DFT results

## Ti5RhPd4 (P4/mmm)
r²SCAN results
number of electrons in occupied 3d states per Ti atom: 2.8
occupied Ti 3d band center relative to the Fermi level: -1.91 eV
number of electrons in occupied 4d states per Rh atom: 8.3
occupied Rh 4d band center relative to the Fermi level: -3.32 eV
number of electrons in occupied 4d states per Pd atom: 9.2
occupied Pd 4d band center relative to the Fermi level: -3.85 eV

## BaUPO2 (Cmcm)
r²SCAN results
number of electrons in occupied 3p states per P atom: 4.0
phosphorus 3p band centre (filled states only, valence band top at zero): -1.45 eV
number of electrons in occupied 2p states per O atom: 4.6
oxygen 2p band centre (filled states only, valence band top at zero): -4.25 eV

## cubic Ge13Ru4Y3 (Pm-3n, no. 223)
r²SCAN results
number of electrons in occupied 4d states per Y atom: 2.1
occupied Y 4d band center relative to the Fermi level: -3.01 eV
number of electrons in occupied 4d states per Ru atom: 7.5
occupied Ru 4d band center relative to the Fermi level: -2.62 eV
number of electrons in occupied 4s states per Ge atom: 1.4
occupied Ge 4s band center relative to the Fermi level: -8.39 eV

## ZrCoRu2B (P4/mmm)
r²SCAN results
number of electrons in occupied 2p states per B atom: 2.6
occupied B 2p band center relative to the Fermi level: -4.49 eV

## monoclinic MoPd3V (C2/m, no. 12)
r²SCAN results
number of electrons in occupied 3d states per V atom: 3.7
occupied V 3d band center relative to the Fermi level: -1.82 eV
number of electrons in occupied 4d states per Mo atom: 5.2
occupied Mo 4d band center relative to the Fermi level: -2.63 eV
number of electrons in occupied 4d states per Pd atom: 9.2
occupied Pd 4d band center relative to the Fermi level: -3.50 eV

## hexagonal AlBaSi (P-6m2, no. 187)
r²SCAN results
number of electrons in occupied 5p states per Ba atom: 6.0
occupied Ba 5p band center relative to the Fermi level: -13.75 eV
number of electrons in occupied 3p states per Al atom: 2.6
occupied Al 3p band center relative to the Fermi level: -2.99 eV
number of electrons in occupied 3p states per Si atom: 3.5
occupied Si 3p band center relative to the Fermi level: -2.66 eV

## orthorhombic Ag2Ga3Sn (Cmcm, no. 63)
r²SCAN results
number of electrons in occupied 5s states per Sn atom: 1.5
occupied Sn 5s band center relative to the Fermi level: -6.79 eV
number of electrons in occupied 5p states per Sn atom: 2.4
occupied Sn 5p band center relative to the Fermi level: -3.28 eV

## La18Co28In3 (I4/mmm)
r²SCAN results
number of electrons in occupied 5d states per La atom: 2.4
occupied La 5d band center relative to the Fermi level: -2.12 eV
number of electrons in occupied 4f states per La atom: 0.2
occupied La 4f band center relative to the Fermi level: -1.56 eV
number of electrons in occupied 3d states per Co atom: 7.7
occupied Co 3d band center relative to the Fermi level: -2.45 eV

## trigonal LaO6TeTi (P312, no. 149)
r²SCAN results
number of electrons in occupied 5d states per La atom: 1.0
occupied La 5d band center relative to the Fermi level: -5.36 eV
number of electrons in occupied 4f states per La atom: 0.2
occupied La 4f band center relative to the Fermi level: -4.27 eV
number of electrons in occupied 3d states per Ti atom: 1.9
occupied Ti 3d band center relative to the Fermi level: -5.14 eV

## trigonal BiNiO6Pu (P-31c, no. 163)
r²SCAN+U results
number of electrons in occupied 6s states per Bi atom: 1.8
bismuth 6s band centre (filled states only, valence band top at zero): -8.26 eV
number of electrons in occupied 6p states per Bi atom: 1.1
bismuth 6p band centre (filled states only, valence band top at zero): -4.34 eV
number of electrons in occupied 3d states per Ni atom: 8.2
nickel 3d band centre (filled states only, valence band top at zero): -3.04 eV

## LaAcBiN (P4/nmm)
r²SCAN+rVV10 results
number of electrons in occupied 5f states per Ac atom: 0.4
actinium 5f band centre (filled states only, valence band top at zero): -2.24 eV
number of electrons in occupied 6s states per Bi atom: 1.6
bismuth 6s band centre (filled states only, valence band top at zero): -10.00 eV
number of electrons in occupied 6p states per Bi atom: 3.7
bismuth 6p band centre (filled states only, valence band top at zero): -1.47 eV

## tetragonal Al4Ga3SnSr2 (P-4m2, no. 115)
r²SCAN results
number of electrons in occupied 5s states per Sn atom: 1.3
occupied Sn 5s band center relative to the Fermi level: -7.91 eV
number of electrons in occupied 5p states per Sn atom: 2.8
occupied Sn 5p band center relative to the Fermi level: -3.74 eV

## cubic V3W (Fm-3m, no. 225)
r²SCAN results
number of electrons in occupied 3d states per V atom: 3.9
occupied V 3d band center relative to the Fermi level: -1.52 eV
number of electrons in occupied 5d states per W atom: 5.2
occupied W 5d band center relative to the Fermi level: -2.17 eV

## tetragonal CuO12Sr4W2Zn (P4/m, no. 83)
r²SCAN+U results
number of electrons in occupied 2p states per O atom: 5.1
oxygen 2p band centre (filled states only, valence band top at zero): -2.69 eV

## monoclinic IrSnTe (P21, no. 4)
r²SCAN results
number of electrons in occupied 5s states per Sn atom: 1.5
tin 5s band centre (filled states only, valence band top at zero): -7.09 eV
number of electrons in occupied 5p states per Sn atom: 2.5
tin 5p band centre (filled states only, valence band top at zero): -3.01 eV
number of electrons in occupied 5d states per Ir atom: 8.1
iridium 5d band centre (filled states only, valence band top at zero): -2.78 eV

## monoclinic CsSbSe3Zn (P21/m, no. 11)
r²SCAN+rVV10 results
number of electrons in occupied 5p states per Sb atom: 2.4
number of electrons in occupied 4p states per Se atom: 4.9
selenium 4p band centre (filled states only, valence band top at zero): -2.17 eV